Simulation summary

Within HSE06, PtBrCl3 [Cc, no. 9] is found to have a computed E_g^dir of 2.27 eV, a computed band gap in the presence of spin-orbit coupling of 2.13 eV and a computed min. direct gap (incl. SOC) of 2.19 eV.